Computed values

tetragonal NRuV in P4/nmm
functional: DFT (PBEsol)
ΔEf: -0.73 eV/atom

KBa2InS4 in Ama2
functional: DFT (r2SCAN)
ΔEf: -1.73 eV/atom

wolframite-type MgWO4 in P2/c
functional: DFT (PBE)
ΔEf: -2.43 eV/atom
measured: formation enthalpy = -1515.9 kJ/mol, or -2.6185 eV/atom (298.15 K, emf)

D023 Al3Ti
functional: DFT (r2SCAN)
remark: doubtful: it includes the strain energy of another functional's geometry
ΔEf: -0.45 eV/atom
measured: Al3Ti (DO22, I4/mmm): formation enthalpy = -146.4 kJ/mol (298 K)

Lu3BC3 in P4/mmm
functional: r2SCAN+rVV10
ΔEf: -0.66 eV/atom

cubic Laves phase HfZn2
functional: DFT (PBE)
ΔEf: -0.22 eV/atom

MoCl4 in C2/m
functional: r2SCAN+rVV10
ΔEf: -1.16 eV/atom
measured: formation enthalpy = -504.2 kJ/mol (monoclinic, 298 K)

orthorhombic MgScTl in Cmmm
functional: DFT (r2SCAN)
ΔEf: -0.24 eV/atom

CaCN2 in R-3m
functional: rev-vdW-DF2
ΔEf: -0.99 eV/atom
measured: formation enthalpy = -350.6 kJ/mol (F5_1, 298 K)

tetragonal InPPd5 in P4/mmm
functional: DFT (r2SCAN)
ΔEf: -0.60 eV/atom

Ru7Co in Amm2
functional: PET-OMat-S (machine-learned potential)
ΔEf: 0.05 eV/atom

Na2CuSiO4 in P42/m
functional: DFT (r2SCAN)
ΔEf: -2.01 eV/atom